Calculated properties

When a neutral K vacancy (6-fold site) in K3CrH6 in Fm-3m (40-atom cell) is calculated with HSE06 hybrid DFT, the calculated energy separation between the highest filled and lowest empty states is 1.378 eV, the total spin moment m_s of the cell is 11 μ_B and the max. atomic spin moment m_s is 2.362 μ_B.
When C11H11BrN2O2 in No. 4 is calculated with r²SCAN+SOC, the spin splitting of the valence band is 0.00 meV and the SOC-induced conduction-band spin splitting is 0.00 meV.
We ran r2SCAN meta-GGA on SrZrPd2Sb2 in P-3m1 and found that its avg. Bader vol. (Sr) is 20.5 Å3, its avg. Bader vol. (Zr) is 14.6 Å3, its avg. Bader vol. (Pd) is 21.9 Å3 and its avg. Bader vol. (Sb) is 31.5 Å3.
We ran r2SCAN meta-GGA on In5CuPtLa in No. 44 and found that its C_abs/V of a small sphere in water (400–700 nm) is 12 μm²/μm³ and its C_abs/V of a small sphere in water (700–1350 nm) is 3.4 μm²/μm³.
We ran r²SCAN+rVV10 on Ti2AlN(0001) on a Rb2S3(010) substrate (remark: this method failed a lab check: work of separation) and found that its work of separation is 3.48 J/m².
We ran r2SCAN meta-GGA on a (110)-oriented surface of CoSr2N2 in No. 139 and found that its surface IP is 3.5 eV.
When Pd8Sb in No. 139 is calculated with r2SCAN meta-GGA, the compression modulus is 177 GPa.
When Co2RuNb in No. 139 is calculated with SevenNet-0 (machine-learned potential) (remark: doubtful: it relaxed to a cell whose proportions differ from the given one's by over 8%), the elastic stiffness c44 is 64.62 GPa, the VRH Poisson's ratio is 0.402, the polycrystalline longitudinal sound velocity is 5.322 km/s, the polycrystalline transverse sound velocity is 2.159 km/s and the Debye temperature from elastic constants is 309.8 K.
We ran r²SCAN+rVV10 on amorphous Al0.68B0.17Ca0.15O1.425 (remark: a learned potential made the glass) and found that its gravimetric density is 2.867 g/cm^3, its elastic modulus is 105.362 GPa, its average cation CN is 4.466, its average distance between bonded atoms is 1.871 angstrom and its formation energy relative to the pure elements is -3.137 eV per atom.
We ran r2SCAN meta-GGA on Pu2N2F in No. 12 and found that its calculated smallest valence-to-conduction band separation at the same k-point is 0.17 eV and its calculated band gap with SOC is 0.08 eV.
When Cs4Y2O6 in No. 12 is calculated with r2SCAN meta-GGA, the principal EFG component V_zz at the Y site is -6.86 ×10²¹ V/m² and the asymmetry parameter of the electric field gradient at Y is 0.53.
When InPtMg5 in No. 123 is calculated with r2SCAN meta-GGA, the PDOS(E_F) of platinum 5d orbitals per eV per atom of Pt is 0.10, the PDOS(E_F) of indium 5s orbitals per eV per atom of In is 0.047 and the PDOS(E_F) of indium 5p orbitals per eV per atom of In is 0.83.